Calculated properties

r2SCAN+rVV10 predicts that Ba2HI2F in P-4m2 has a 298 K rms displacement ⟨u_c²⟩^(1/2) of barium atoms of 0.125 Å, a Ba RMS displacement ⊥ c at 298 K of 0.100 Å, a 298 K rms displacement ⟨u_c²⟩^(1/2) of hydrogen atoms of 0.174 Å, a H RMS displacement ⊥ c at 298 K of 0.168 Å, a 298 K rms displacement ⟨u_c²⟩^(1/2) of iodine atoms of 0.127 Å and an I RMS displacement ⊥ c at 298 K of 0.119 Å. DFT (r2SCAN) gives HfGa4Al in P21/m an electric field gradient Vzz at Hf of -4.91 ×10²¹ V/m², a (Vxx − Vyy)/Vzz at the Hf site of 0.63, a magnitude of e²qQ/h at the Hf site of 400 MHz, a highest ν_NQR(Hf) of 82.2 MHz, an electric field gradient Vzz at Al of 2.81 ×10²¹ V/m² and a (Vxx − Vyy)/Vzz at the Al site of 0.97. hybrid DFT (HSE06) gives holes in double perovskite Ba2DyNbO6 a S (600 K, doping 1e+18 cm⁻³) of 816 μV/K, a S (600 K, doping 1e+19 cm⁻³) of 618 μV/K, a S (600 K, doping 1e+20 cm⁻³) of 420 μV/K and a S (600 K, doping 1e+21 cm⁻³) of 223 μV/K. DFT (r2SCAN) gives Hf3GaN in Cmcm a cell volume per atom of 16.3 Å³/atom.